Simulation summary

DFT (r2SCAN) gives Zr<sub>3</sub>Bi in P2<sub>1</sub>/m a mean interband ε2 from 800 to 2500 nm of 38.